Calculated properties

r²SCAN gives the (001) facet of triclinic Pb2MgZn7Sn2O8 [P1] (remark: on the MgO side of (001), with the saddle 0.79 eV below the gas) a r2SCAN activation energy for H2O dissociation from the gas phase of 0.00 eV.